DFT results

r2SCAN+rVV10 predicts that an AgPbI3(010) slab (space group No. 36) has a surface ionization energy of 6.44 eV. r2SCAN+rVV10 gives Ni3Se4 (space group No. 166) a permittivity at 633 nm (ε1) of -14 and a permittivity at 633 nm (ε2) of 18. r²SCAN gives a La2Pd4GaSi3(100) slab (space group No. 115) (LaPd2Si2 termination above LaPd2GaSi) a work function of 3.92 eV. r2SCAN+rVV10 shifted to the HSE06 gap gives C20H22Mo2N2O8 (space group No. 2) a refractive index at long wavelengths of 2.08, an electronic permittivity of 4.32, a refractive index at 589 nm of 2.01, a birefringence at long wavelengths of 0.797, a birefringence at 589 nm of 0.559 and an onset of direct absorption at 1 per μm of 1.24 eV.